First-principles data

* Cu7Si (Immm): PBEsol cell volume V (Z = 2) 182.4 Å³
* L21 Co2FeSn: HSE12s cell volume V 229.4 Å³, number of atoms in the cell 16
* Pt5Hf4GeS20 (C2/m): r2SCAN+rVV10 cell volume V 1253 Å³, number of formula units Z 2, volume per atom 20.89 Å³
* MnSTe (F-43m): PBEsol cell volume V (Z = 16) 883.8 Å³
* VNbC2 (P-6m2): PBE cell volume V (8 atoms) 82.74 Å³
* NaCa2GaO4 (I-42m): PBEsol cell volume V (16 atoms) 234.7 Å³
* CsScCdF6 (P312): r2SCAN+SOC cell volume V 183.9 Å³, number of formula units Z 1
* Hg4SSe3 (Pmmm): SevenNet-0 (machine-learned potential) cell volume V 192.8 Å³, number of formula units Z 1, volume per atom 24.10 Å³
* Mn3TeO6 (R3): PBEsol cell volume V (hexagonal axes) 340.8 Å³, number of formula units Z 3
* SrGeOSe2 (P212121): r2SCAN cell volume V (Z = 4) 498.3 Å³, volume per atom 24.92 Å³
* SnIn2GeO6 (R3): PBE cell volume V (hexagonal axes) 405.7 Å³, number of atoms in the cell 30
* IrNTe (P21/c): PBEsol cell volume V 183.5 Å³, number of atoms in the cell 12
* ZnPb (P-6m2): PBE+D3(BJ)+SOC cell volume V (2 atoms) 48.23 Å³, volume per atom 24.12 Å³
* Ba4TeSeI2 (Cmmm): PBEsol cell volume V 624.9 Å³, number of formula units Z 2
* TiTaGe2Si2 (C2): PBEsol cell volume V 177.8 Å³, number of formula units Z 2
* Na3ScF6 (Ia-3): r2SCAN+rVV10 cell volume V (80 atoms) 1084 Å³